Computed values

Within PBEsol, Al$_2$In$_3$NAs$_4$ in Cm is found to have a volume of the unit cell of 456.3 Å³ and a number of atoms in the cell of 20. Within r2SCAN+rVV10, Rb4Hg3Cl10 in I4/mmm is found to have a volume of the unit cell of 1015 Å³ and a number of atoms in the cell of 34. Within PBEsol, Pb$_2$GeS$_3$ in P3m1 is found to have a volume of the unit cell (12 atoms) of 279.8 Å³. Within r²SCAN, V$_6$NiIr$_5$ in P2/m is found to have a volume of the unit cell (Z = 1) of 161.2 Å³.